Computed values

Compound  Symmetry  Method  Remark  Result
AlCu  P4/mmm  PET-MAD-S 1.6 (machine-learned potential)  doubtful: it relaxed to a cell whose proportions differ from the given one's by over 8%  unit cell volume (2 atoms) 25.88 Å³
B3 AlP  -  r2SCAN  -  volume of the conventional unit cell (8 atoms) 163.9 Å³